Computed values

Crystal  Symmetry  Functional  Result
scandium tellurite (Sc₂(TeO₃)₃)  Pnma  r2SCAN shifted to the HSE06 gap  long-wavelength index of refraction 2.12; ε_∞ 4.48; n at 589 nm 2.18; long-wavelength refractive-index anisotropy 0.100; birefringence Δn at 589 nm 0.110; Abbe value 25
calcium phosphide Ca₃P₁₄  P2₁/c  r2SCAN shifted to the HSE06 gap  long-wavelength index of refraction 2.85; ε_∞ 8.14; n at 589 nm 3.17; long-wavelength refractive-index anisotropy 0.099; birefringence Δn at 589 nm 0.136; optical absorption edge at 1 μm⁻¹ (direct transitions only) 2.59 eV
C₁₂H₂₃N₂P  Cmc2₁  r2SCAN+rVV10 shifted to the HSE06 gap  long-wavelength index of refraction 1.68; ε_∞ 2.82; n at 589 nm 1.71; long-wavelength refractive-index anisotropy 0.165; birefringence Δn at 589 nm 0.201; Abbe value 27
Li₂ZrGeSe₄  P2/m  r2SCAN shifted to the HSE06 gap  long-wavelength index of refraction 3.25; ε_∞ 10.6; n at 589 nm 4.59; long-wavelength refractive-index anisotropy 0.716; birefringence Δn at 589 nm 2.930; optical absorption edge at 1 μm⁻¹ (direct transitions only) 1.48 eV